Q: What does DFT (PBEsol) give for rock salt TiC?
A: The unit-cell volume (8 atoms) is 79.13 Å³.

Q: What does rev-vdW-DF2 give for Bi$_3$SeS$_2$ (P$\bar{3}$m1)?
A: The unit-cell volume is 340.3 Å³ and the number of atoms in the cell is 12.

Q: What does revTPSS give for Al4AsSb3 (I-42m)?
A: The unit-cell volume (16 atoms) is 443.7 Å³.

Q: What does MS-PBEl give for AuZr3N (No. 221)?
A: The unit-cell volume is 87.78 Å³ and the number of atoms in the cell is 5.